ordered Ga0.25Al0.75P0.25As0.75 in Amm2 | DFT-r2SCAN | unit cell volume (16 atoms): 355.4 Å³ | volume per atom: 22.21 Å³
calcium gallium telluride (CaGa2Te4) in P-42m | r2SCAN+rVV10 | unit cell volume: 252.7 Å³ | number of atoms in the cell: 7
C4H9PO4Se in Pc | HSE06+D3 | conventional cell volume: 429.5 Å³ | number of formula units Z: 2 | volume per atom: 11.30 Å³
Cu2P8Se3Br2 in Pbcm | r2SCAN+rVV10 | conventional cell volume: 1443 Å³ | number of atoms in the cell: 60
titanium ruthenium telluride (TiRuTe) in F-43m | DFT-PBEsol | unit-cell volume: 222.8 Å³ | number of atoms in the cell: 12
InAsS3 in C2/m | rVV10 | unit cell volume (Z = 4): 470.9 Å³
BaGe2P2 in C2/m | rVV10 | cell volume: 250.0 Å³ | number of formula units Z: 2
In5Sb3Te3 in Pmm2 | DFT-r2SCAN | volume of the conventional unit cell (11 atoms): 403.8 Å³
ZnGeSbP in I212121 | optB88-vdW | unit cell volume (Z = 4): 404.1 Å³
ordered W0.5Mo0.5B in I41md | DFT (LDA) | conventional cell volume (16 atoms): 160.5 Å³ | volume per atom: 10.03 Å³
Ga2BP2As in I-4m2 | DFT-r2SCAN | cell volume (12 atoms): 214.6 Å³
NaZnIn2(PO4)3 in C2/c | DFT-r2SCAN | volume of the unit cell (76 atoms): 922.6 Å³
MgGa6Al in P4/mmm | DFT-r2SCAN | unit cell volume (8 atoms): 139.6 Å³
zirconium telluride (Zr3Te4) in R-3m | r2SCAN+rVV10 | conventional cell volume (hexagonal axes): 565.9 Å³ | number of formula units Z: 3 | volume per atom: 26.95 Å³
silicon pyrophosphate (SiP2O7) in P63/m | DFT-r2SCAN | unit cell volume: 231.6 Å³ | number of formula units Z: 2
mercury selenide (HgSe) in I-43m | DFT-PBEsol | volume of the unit cell (Z = 8): 593.5 Å³ | volume per atom: 37.10 Å³